With r2SCAN meta-GGA, we obtain for the 119Sn Mössbauer effect in tetragonal BaIr<sub>4</sub>Sn<sub>6</sub> in I-42m, no. 121 a mean isomer shift against CaSnO3 or SnO2 of 1.81 mm/s.
With r2SCAN meta-GGA, we obtain for the 119Sn Mössbauer effect in tetragonal ZrAuSn<sub>2</sub> in P4/nmm, no. 129 a mean isomer shift against CaSnO3 or SnO2 of 1.95 mm/s.
With r2SCAN meta-GGA, we obtain for the 119Sn Mössbauer effect in rhombohedral Y<sub>2</sub>Au<sub>3</sub>Sn<sub>2</sub> in R-3m, no. 166 a mean isomer shift against CaSnO3 or SnO2 of 1.77 mm/s.